First-principles data

We ran MACE-MPA-0 (machine-learned potential) on Cd3MnTe4 (Pmm2, No. 25) and found that its volume of the conventional unit cell (Z = 1) is 286.5 Å³.
We ran r²SCAN on YPtGe2 (Cmcm, No. 63) and found that its unit cell volume (Z = 4) is 312.8 Å³.
When NbNi2In (Fm-3m, No. 225) is calculated with r²SCAN, the volume of the unit cell (Z = 4) is 231.4 Å³ and the volume per atom is 14.46 Å³.
When Bi2GaO4F (C2/m, No. 12) is calculated with r2SCAN+D3(BJ), the cell volume (Z = 2) is 206.2 Å³.
When MoN (P63/mmc) is calculated with r²SCAN, the cell volume is 79.92 Å³ and the number of atoms in the cell is 8.
When Y3Cu5Be2Si5 (Imm2, No. 44) is calculated with PBE, the unit cell volume (30 atoms) is 459.9 Å³ and the volume per atom is 15.33 Å³.
When CsRhF4 (C2/c, No. 15) is calculated with r²SCAN, the unit cell volume is 392.4 Å³ and the number of atoms in the cell is 24.
We ran Stillinger-Weber (force field) on ordered ZnTe0.25Se0.75 (R3m, No. 160) and found that its volume of the unit cell (hexagonal axes) is 583.1 Å³ and its number of atoms in the cell is 24.